TmLiKF5 (space group P21/c, No. 14) by r2SCAN => magnitude of the Li quadrupole coupling constant 0.096 MHz, highest ν_NQR(Li) 0.049 MHz
ilmenite-type TlSbO3, at 300 K by r2SCAN+rVV10 => lattice contribution to the thermal conductivity 3.4 W/m-K, lattice thermal conductivity κl in the absence of isotopic disorder 3.5 W/m-K, phonon thermal conductivity for a grain size of 100 nm 2.8 W/m-K, phonon thermal diffusivity Dph 1.8 mm²/s, constant-volume heat capacity 1.88 MJ/(m³ K), anharmonic phonon linewidth as a percentage of phonon frequency (weighted by heat capacity) 1.5
HgBaSe2 (space group Pmc21, No. 26), F substitutional on Se (FSe), site 2b at 0.5 0.02 0.28, in the growth that favours it most by r2SCAN+rVV10 with HSE06 band edges => energy of formation for net charge +1 with the electron chemical potential at the VBM 0.27 eV, energy of formation for net charge 0 with the electron chemical potential at the VBM 1.56 eV, energy of formation for net charge -1 with the electron chemical potential at the VBM 2.40 eV
Ba3BiN2 (space group Cmcm) by HSE06 => largest magnitude of the magnetisation integrated over one N-centred atomic sphere 0.20 μ_B